At the r²SCAN level, LaRh (Cmcm) shows an electrons per atom (filled shells, La 5d) of 2.1, a band centre from the Fermi level (filled shells, La 5d) of -2.07 eV, an electrons per atom (filled shells, La 4f) of 0.2, a band centre from the Fermi level (filled shells, La 4f) of -1.65 eV, an electrons per atom (filled shells, Rh 4d) of 8.4 and a band centre from the Fermi level (filled shells, Rh 4d) of -2.06 eV.
According to r²SCAN, rhombohedral Na3TlN4O12 (#155) has an electrons per atom (filled shells, Tl 6s) of 1.9, a band centre from the valence band top (filled shells, Tl 6s) of -2.33 eV, an electrons per atom (filled shells, Tl 6p) of 0.5, a band centre from the valence band top (filled shells, Tl 6p) of -4.85 eV, an electrons per atom (filled shells, N 2p) of 1.8 and a band centre from the valence band top (filled shells, N 2p) of -7.95 eV.
At the r2SCAN+U level, orthorhombic MnKF3 (#74) shows an electrons per atom (filled shells, K 3p) of 6.0, a band centre from the valence band top (filled shells, K 3p) of -12.40 eV, an electrons per atom (filled shells, Mn 3d) of 5.2, a band centre from the valence band top (filled shells, Mn 3d) of -1.56 eV, an electrons per atom (filled shells, F 2p) of 5.8 and a band centre from the valence band top (filled shells, F 2p) of -4.12 eV.
According to r²SCAN, monoclinic ZrNa2GeO5 (#14) has an electrons per atom (filled shells, O 2p) of 5.1 and a band centre from the valence band top (filled shells, O 2p) of -2.06 eV.
According to r²SCAN, orthorhombic SnPdTb (#62) has an electrons per atom (filled shells, Tb 5d) of 2.0, a band centre from the Fermi level (filled shells, Tb 5d) of -2.32 eV, an electrons per atom (filled shells, Pd 4d) of 9.3, a band centre from the Fermi level (filled shells, Pd 4d) of -3.33 eV, an electrons per atom (filled shells, Sn 5s) of 1.3 and a band centre from the Fermi level (filled shells, Sn 5s) of -7.79 eV.
At the r²SCAN level, triclinic RhAgF6 (#2) shows an electrons per atom (filled shells, Ag 4d) of 9.4, a band centre from the valence band top (filled shells, Ag 4d) of -2.34 eV, an electrons per atom (filled shells, Rh 4d) of 6.6, a band centre from the valence band top (filled shells, Rh 4d) of -3.71 eV, an electrons per atom (filled shells, F 2p) of 5.5 and a band centre from the valence band top (filled shells, F 2p) of -3.99 eV.
At the r2SCAN+rVV10 level, trigonal Au3KSeS (#156) shows an electrons per atom (filled shells, S 3p) of 4.7 and a band centre from the valence band top (filled shells, S 3p) of -3.84 eV.
At the r2SCAN+rVV10 level, tetragonal AmOI (#129) shows an electrons per atom (filled shells, I 5p) of 5.2 and a band centre from the Fermi level (filled shells, I 5p) of -2.42 eV.